ordered Mg0.5Cd0.5Te [Cm, No. 8], holes | HSE06 + SOC | peak thermoelectric power factor per relaxation time at 300 K: 7.0 ×10¹⁰ W/(m K² s) | peak thermoelectric power factor per relaxation time at 600 K: 19 ×10¹⁰ W/(m K² s) | peak thermoelectric power factor per relaxation time at 900 K: 32 ×10¹⁰ W/(m K² s)
Cd2ZnSe2S [Cmc2_1, No. 36] | r2SCAN+rVV10 | C44: 16.6 GPa | C55: 16.2 GPa | C66: 17.9 GPa